rhombohedral S8 Ti1 Tl3 U3 (R-3m) by r²SCAN+rVV10 => cell volume V (hexagonal axes, Z = 3) 1212 Å³
orthorhombic Au1 Cs1 K1 P1 (Ama2) by r²SCAN => cell volume V 513.9 Å³, number of atoms in the cell 16
hexagonal Hg2 Mo1 Se2 (P63/mmc) by HSEsol => cell volume V 217.9 Å³, number of atoms in the cell 10
orthorhombic Au1 La1 Se2 (Pnnm) by HSE => cell volume V (8 atoms) 230.8 Å³
PdF2-type NiF2 (Pa-3) by r²SCAN+U => cell volume V (Z = 4) 121.7 Å³, volume per atom 10.14 Å³
α-GaTe by r²SCAN+rVV10 => cell volume V 730.8 Å³, number of atoms in the cell 24
cubic Cu4 Hf1 Ir1 (F-43m) by GGA-PBEsol => cell volume V (24 atoms) 309.4 Å³
monoclinic Cu1 F6 Te1 (C2/c) by r²SCAN => cell volume V (Z = 4) 447.0 Å³
trigonal Mg2 Pb1 Se2 Te1 (P3m1) by r²SCAN0 => cell volume V 148.9 Å³, number of formula units Z 1
TiTaV2O6 (R3) by r²SCAN => cell volume V (hexagonal axes, Z = 3) 325.9 Å³
triclinic B4 Cu1 Li6 O10 (P1) by r²SCAN => cell volume V 194.5 Å³, number of formula units Z 1
In2Ga2N3Sb (Amm2) by PBEsol+D3(BJ) => cell volume V 267.1 Å³, number of formula units Z 2, volume per atom 16.69 Å³
Ca3Al2Si3O12 (Ia-3d) by vdW-DF-cx => cell volume V 1669 Å³, number of formula units Z 8, volume per atom 10.43 Å³
Tm9V4P (P63/mmc) by GGA-PBE => cell volume V (28 atoms) 668.4 Å³
triclinic As1 P3 Se2 Te2 Zr4 (P1) by MACE-MPA-0 (machine-learned potential) => cell volume V 253.2 Å³, number of formula units Z 1
orthorhombic Ga2 Zr1 (Cmcm) by SOGGA => cell volume V 212.4 Å³, number of atoms in the cell 12, volume per atom 17.70 Å³
tetragonal Al3 Si1 (P4/mmm) by r²SCAN => cell volume V (Z = 1) 63.44 Å³, volume per atom 15.86 Å³
Na2Au (I4/mcm) by r²SCAN => cell volume V (12 atoms) 298.6 Å³, volume per atom 24.88 Å³
tetragonal Al1 In1 N2 (I-42d) by GGA-PBEsol => cell volume V 203.3 Å³, number of atoms in the cell 16
orthorhombic Bi4 Cs1 Pt2 Rb3 (Amm2) by PET-OMat-S (machine-learned potential) => cell volume V 816.8 Å³, number of atoms in the cell 20
orthorhombic Al1 Si2 Y2 (Immm) by r²SCAN => cell volume V 203.5 Å³, number of formula units Z 2
tetragonal Ir3 Pt1 (P4/mmm) by vdW-DF-C09 => cell volume V 57.55 Å³, number of atoms in the cell 4
hexagonal In1 La1 O3 (P63/mmc) by r²SCAN => cell volume V (Z = 2) 157.0 Å³
tetragonal O4 Sc1 Ta1 (I41md) by HSE => cell volume V 284.9 Å³, number of formula units Z 4, volume per atom 11.87 Å³